Computed values

Compound; Space group; Method; Result
Ca2TaN3; Cmc21; DFT-r2SCAN; "hole Fröhlich coupling constant 2.74; polaronic binding energy of a hole 199 meV; polaron-renormalized hole effective mass 6.2 m_e; effective LO phonon energy ħω_LO 70 meV"
PbReO4Cl; Pmn21; DFT-r2SCAN; "hole Fröhlich coupling constant 9.11; effective LO phonon energy ħω_LO 24 meV"
Y6MoO12; R-3; DFT-r2SCAN; "hole Fröhlich coupling constant 4.98; polaronic binding energy of a hole 373 meV; effective LO phonon energy ħω_LO 69 meV"
GaRhS3; Pnma; DFT-r2SCAN; "hole Fröhlich coupling constant 0.660; polaronic binding energy of a hole 20 meV; polaron-renormalized hole effective mass 1.5 m_e; effective LO phonon energy ħω_LO 29 meV"